Calculated properties

Co2IrNb4Se12 (space group C2/m) by r2SCAN+rVV10 → enthalpy of formation -0.76 eV/atom
monoclinic In5PN2Sb2 (space group No. 12) by DFT-PBEsol → enthalpy of formation 0.23 eV/atom